{"formula": "CoH2Br2", "sg": "C2/m", "xc": "HSE06 hybrid DFT", "theoretical energy band gap [eV]": 3.53}
{"formula": "Ir3Si2Al", "sg": "P4/mmm", "xc": "PET-OMAD-S (machine-learned potential)", "heat of formation [eV atom⁻¹]": -0.61}
{"formula": "Cu9Se8", "sg": "P1", "xc": "r2SCAN meta-GGA", "density of electronic states at ε_F [per eV per atom]": 0.75}
{"formula": "Cu2Al2Te2SeS", "sg": "P1", "xc": "HSE06 hybrid DFT", "atomic volume [Å^3/atom]": 23.7}
{"formula": "Ca2CoPtN", "sg": "P4/mmm", "xc": "HSE06 hybrid DFT", "elastic constant C33 [GPa]": 353.2, "elastic constant C44 [GPa]": 32.08, "Poisson's ratio ν_H in the Hill approximation": 0.281, "polycrystalline longitudinal sound velocity [km/s]": 4.873, "polycrystalline shear wave velocity [km/s]": 2.692, "Debye temperature derived from elastic moduli [K]": 344.8}
{"formula": "Au4Li", "sg": "I4/mmm", "case": "keeping the Au4Cu lattice", "xc": "DFT (PBEsol)", "N(E) within ~0.2 eV of E_F [states/eV per atom]": 0.314, "Drude ħω_p (rms average over x, y and z) [eV]": 8.132, "intraband plasma energy for polarisation parallel to the basal plane [eV]": 8.469, "c-axis Drude plasma frequency [eV]": 7.412, "directionally averaged resistivity–mean free path product [10⁻¹⁶ Ω m²]": 8.999, "basal-plane ρλ [10⁻¹⁶ Ω m²]": 8.254}
{"formula": "Cs2CuF6", "sg": "I4/mmm", "case": "(112) surface, ending in 2 F over Cs2CuF2, from the bulk band edges", "xc": "r2SCAN meta-GGA", "surface electron affinity (EA) [eV]": 7.58}
{"formula": "rhombohedral aluminum trifluoride", "case": "O-for-F substitution", "xc": "r2SCAN with HSE06 band edges", "number of unpaired electrons in the +1 charge state": 2, "number of unpaired electrons in the 0 charge state": 1, "number of unpaired electrons in the -1 charge state": 0.00}